Simulation summary

Task: estimate the r2SCAN+U+rVV10 result for C<sub>14</sub>H<sub>18</sub>N<sub>2</sub>Ni<sub>2</sub>O<sub>14</sub> (P-1).
Answer: band gap pressure coefficient -14.8 meV/GPa, computed hydrostatic deformation potential of the gap (dE_g/dlnV) 0.38 eV, computed a<sub>V</sub> (lowest direct gap) 0.38 eV, fractional change in magnetic moment per fractional change in volume -0.01 and hydrostatic bulk modulus 25.8 GPa